When mobile holes (h⁺) in monoclinic Mg3O8Ta2 (C2/c, No. 15) is calculated with HSE06+SOC, the Seebeck coefficient S at T = 300 K and doping concentration 1e+18 cm⁻³ is 720 μV/K, the Seebeck coefficient S at T = 300 K and doping concentration 1e+19 cm⁻³ is 522 μV/K, the Seebeck coefficient S at T = 300 K and doping concentration 1e+20 cm⁻³ is 326 μV/K and the Seebeck coefficient S at T = 300 K and doping concentration 1e+21 cm⁻³ is 147 μV/K.

We ran r²SCAN on orthorhombic AgF8KTl2 (Pmmm, No. 47) and found that its K-site V_zz is -2.96 ×10²¹ V/m², its EFG asymmetry parameter η at the K site is 0.08, its K NQCC (absolute value) is 4.32 MHz, its highest NQR transition frequency for K is 2.16 MHz, its Tl-site V_zz is 3.85 ×10²¹ V/m² and its EFG asymmetry parameter η at the Tl site is 0.12.

When tetragonal Mg2NiSc2 (I4/mmm, No. 139) is calculated with r²SCAN, the B_0 is 60 GPa.

When monoclinic Au2BiIn (Pm, No. 6) is calculated with r²SCAN, the volume-specific absorption cross-section σ_abs/V of a small sphere in H₂O (400–700 nm) is 10 μm²/μm³ and the volume-specific absorption cross-section σ_abs/V of a small sphere in H₂O (700–1350 nm) is 2.1 μm²/μm³.

We ran r²SCAN on rhombohedral LiTl4Y3 (R-3m, No. 166) and found that its absorptive part of the interband relative permittivity at 0.5 eV is 80, its absorptive part of the interband relative permittivity at 0.75 eV is 44, its absorptive part of the interband relative permittivity at 1 eV is 32, its absorptive part of the interband relative permittivity at 1.25 eV is 26, its absorptive part of the interband relative permittivity at 1.5 eV is 27 and its absorptive part of the interband relative permittivity at 2 eV is 22.

We ran r²SCAN on rhombohedral C3N6Sc2 (R-3c, No. 167) (evaluated at temperature T = 600 K) and found that its 100 × F_cubic/F_harmonic at classical thermal displacements is 21.

When hexagonal NiPd4Sr (P-6m2, No. 187) (double counting: fixed, bands: r2scan, kelvin: 600) is calculated with r2SCAN+DMFT at 600 K with a fixed double counting, paramagnetic, the charge gap of the paramagnetic DMFT solution is 0.0 eV, the largest dynamically screened local magnetic moment along a single axis in the paramagnetic phase (DMFT) is 0.79 Bohr magnetons and the max. local √⟨m_z²⟩ (DMFT) is 1.02 Bohr magnetons.

We ran r²SCAN on tetragonal Co5Ga2Mn (I4/mmm, No. 139) and found that its average Bader charge of Mn is 0.52 e, its average Bader charge of Co is -0.19 e and its average Bader charge of Ga is 0.23 e.

When Mg2PdPt3Si4 (P-4m2) is calculated with r²SCAN, the average volume per atom is 16.2 A^3/atom.

When Pnma PrScO3 (100) on Fd-3m Ge (110) is calculated with r2SCAN+rVV10, the work of separation is 1.44 J/m², the shortest interfacial contact distance is 1.92 Å and the interface dipole potential is -1.51 eV.

We ran r2SCAN+rVV10 on monoclinic GeSb3Se2Y6 (C2/m, No. 12) and found that its E_f is -1.61 eV per atom.

When Zn5S3SeTe (R3m) is calculated with GGA-PBEsol (remark: doubtful: the gap is so narrow that the bands may be inverted), the hole effective mass (harmonic mean over directions) is 0.237 m_0.